Calculations on Al3 Li2 Zn3 [F-43m, #216] with r²SCAN yield a total magnetic moment of 0.00 μB per formula unit.

Calculations on Mn2 N3 Na1 [C2, #5] with r²SCAN (remark: the magnetic order is undecided) yield a total magnetic moment of 0.00 μB per formula unit.

Calculations on I1 Pb1 Te1 Tl1 [Cmc2_1, #36] with r2SCAN+rVV10 yield a total magnetic moment of 0.00 μB per formula unit.

Calculations on ZnAlAsSe [Pmm2] with r²SCAN yield a total magnetic moment of 0.00 μB per formula unit.

Calculations on Be2 Ge1 N2 O1 [Cmc2_1, #36] with r²SCAN yield a total magnetic moment of 0.00 μB per formula unit.

With PBEsol, we obtain for Nd2 O4 Zn1 [I4/mmm, #139] (remark: another spin order may be lower) a total magnetic moment of 6.00 μB per formula unit.

With HSE06+D3, we obtain for A15 V3Sn (remark: in its own antiferromagnetic order) a total magnetic moment of 0.00 μB per formula unit.

Calculations on Ba4 Mn3 O10 [Cmce, #64] with r²SCAN yield a total magnetic moment of 0.00 μB per formula unit.

With r²SCAN, we obtain for CrNiC [R-3m] a total magnetic moment of 0.00 μB per formula unit.

With r²SCAN, we obtain for N4 Ti2 Zn3 [Pmc2_1, #26] a total magnetic moment of 0.00 μB per formula unit.

Calculations on Cr1 Cs2 Cu3 F12 [R-3m, #166] with r2SCAN+U yield a total magnetic moment of 1.18 μB per formula unit.

Calculations on Ce1 Co2 La1 Si2 [P4mm, #99] with LDA yield a total magnetic moment of 0.00 μB per formula unit.

Calculations on ZnBeS2 [R3m] with r2SCAN+rVV10 yield a total magnetic moment of 0.00 μB per formula unit.

With r²SCAN, we obtain for PtSnTe [P213] a total magnetic moment of 0.00 μB per formula unit.

With r²SCAN, we obtain for LiPd4 [I4/m] a total magnetic moment of 0.97 μB per formula unit.

With r²SCAN, we obtain for Ag4 Cu1 Mg4 Na1 [P4/m, #83] a total magnetic moment of 0.00 μB per formula unit.